{"formula": "potassium uranate", "sg": "I4/mmm", "xc": "r²SCAN", "magnetic moment per formula unit [μB]": 0.00}
{"formula": "AlGaPd", "sg": "Pnma", "xc": "GGA-PBEsol", "magnetic moment per formula unit [μB]": 0.00}